| formula | symmetry | method | 4d-projected electron count per Rh site in the occupied bands | normalized first moment of the occupied Rh 4d projected density of states about E_F [eV] | 2p-projected electron count per B site in the occupied bands | normalized first moment of the occupied B 2p projected density of states about E_F [eV] |
|---|---|---|---|---|---|---|
| Rh3B2 | Fdd2, orthorhombic | r2SCAN | 8.1 | -3.06 | 2.3 | -4.46 |